| Crystal | Space group | Case | Theory | Remark | Result |
|---|---|---|---|---|---|
| Al₄Au₃Cu₄ | I4/mmm | - | r2SCAN | - | density of states at the Fermi level 0.22 per eV per atom |
| CuMnLi₁₄O₉ | P3 | - | PBEsol+DMFT | - | highest long-lived on-site d-electron moment in the paramagnetic (PM) phase 4.694 μB; largest instantaneous d-shell magnetic moment 4.723 μB |
| CaZr4Se8 | R-3m | - | r2SCAN+rVV10 | - | width of the hyperbolic frequency range 0.58 eV; avg. Im ε_inter for λ from 800 to 2500 nm 0.55 |
| Sn₈Si₇C | R3m | - | r2SCAN | - | ΔEf 0.33 eV/atom |
| In₁₂AuLa₄ | Im3̄m | - | r2SCAN | - | CIELAB lightness L* 86; a* (CIELAB colour) 0.00; b* value 5; C* value in CIELAB color space 5 |
| As₂O₃ (001) surface | P2₁ | outermost layer As, subsurface O, AsO and O, from the bulk band edges | r2SCAN+rVV10 | - | surface electron affinity χ 2.58 eV |
| LiGaN₄H₈ | P2₁ | - | r2SCAN+rVV10 | - | Vzz(Li) -0.068 ×10²¹ V/m²; Li quadrupolar asymmetry parameter ηQ 0.77; absolute value of the nuclear quadrupole coupling constant of lithium 0.065 MHz; highest nuclear quadrupole resonance frequency of lithium 0.036 MHz; Vzz(Ga) -1.15 ×10²¹ V/m²; Ga quadrupolar asymmetry parameter ηQ 0.82 |
| Hf₆N₂O | P3̄1m | at 2.5 GPa | HISS | - | calculated band gap 0.00 eV |
| Ba4AsSe2 | Cmcm | (110) surface, 8.7 Å film | LDA | doubtful: it includes the strain energy of another functional's geometry | surface formation energy 0.67 J/m2 |
| Sn₂NiTe₂F₂ | P4̄m2 | - | r2SCAN | - | Vzz(Te) 9.00 ×10²¹ V/m²; Te quadrupolar asymmetry parameter ηQ 0.38 |
| AlPtBiO₆ | P3̄1c | - | r2SCAN | - | calculated Eg (with SOC) 0.00 eV |
| Ti₃HfC₂Se₂ | P3m1 | - | r2SCAN | - | ΔEf -1.23 eV/atom |
| Au₂Pt | I4/mmm | - | r2SCAN | - | resistivity–mean free path product along the worst axis 11.5 ×10⁻¹⁶ Ω m² |
| AlAu₂La | R3̄m | - | HSE06 | - | near-Fermi-level density of states (DOS, window half-width ≈ 0.2 eV) 0.667 states/eV per atom; avg. Fermi velocity vF 5.481 10⁵ m/s; modulus of rigidity (Hill average) 24.99 GPa; Young's modulus (Voigt–Reuss–Hill average) 68.42 GPa; C11 140.2 GPa; C12 67.65 GPa |
| Zn₄Ni₅Mn | P4/mmm | - | r2SCAN | - | absorption cross section per unit volume of a small sphere in water from 400 to 700 nm 24 μm²/μm³; absorption cross section per unit volume of a small sphere in water from 700 to 1350 nm 5.9 μm²/μm³ |
| La₂SiO₄Se | Pbcm | conduction electrons | r2SCAN + spin-orbit coupling | The electrons are so heavy that they may hop rather than move in bands, which the calculation assumes | Seebeck coefficient α for a doping density of 1e+18/cm³ at 600 K -794 μV/K; Seebeck coefficient α for a doping density of 1e+19/cm³ at 600 K -595 μV/K; Seebeck coefficient α for a doping density of 1e+20/cm³ at 600 K -398 μV/K; Seebeck coefficient α for a doping density of 1e+21/cm³ at 600 K -204 μV/K |
| Ca2Ag | I4/mmm | (100) surface, 7.3 Å film | PBEsol | doubtful | near-Fermi-level density of states (DOS, window half-width ≈ 0.2 eV) 0.912 states/eV per atom |
| MnCaSi | P4/nmm | inner-shell 2p electrons of Si atoms, reference: silicon, in space group 227 | r2SCAN | - | binding energy below the valence band edge 98.03 eV; core-level binding energy shift -0.76 eV; core-level binding energy shift due to initial-state effects -0.43 eV; core-hole screening contribution to the binding energy shift -0.34 eV |
| beta-SnSe | - | conduction electrons | HSE06 + spin-orbit coupling | - | Seebeck coefficient α for a doping density of 1e+18/cm³ at 900 K -75 μV/K; Seebeck coefficient α for a doping density of 1e+19/cm³ at 900 K -308 μV/K; Seebeck coefficient α for a doping density of 1e+20/cm³ at 900 K -174 μV/K |
| CrAsSiO | Pmma | - | SOGGA11 | - | ΔEf -0.42 eV/atom |
| Fe₅Li₄Sb₃O₁₆ | Cm | - | r2SCAN+U | - | Li–O nearest-neighbor distance 1.75 angstrom; Fe–O nearest-neighbor distance 1.89 angstrom; Sb–O nearest-neighbor distance 1.95 angstrom |
| FeLaC₂ | Cc | - | r2SCAN | - | ΔEf -0.20 eV/atom |
| TiSiC₂ | P6₃mc | - | PET-OMAD-S+D3(BJ) (machine-learned potential) | - | C44 49.72 GPa; VRH Poisson's ratio 0.322; longitudinal sound speed in the polycrystalline material 8.886 km s⁻¹; shear sound speed (polycrystalline) 4.550 km s⁻¹; elastic Debye temperature θD 674.5 K |
| V₃IrO₉ | C2/c | C_O center, site 8f at 0.1 0.39 0.91, in the growth that favours it most | r2SCAN with HSE06 band edges | further charges may be stable | defect formation energy of the +2 charge state for EF at the valence band edge 4.59 eV; defect formation energy of the +1 charge state for EF at the valence band edge 4.69 eV; defect formation energy of the 0 charge state for EF at the valence band edge 5.52 eV; defect formation energy of the -1 charge state for EF at the valence band edge 7.19 eV |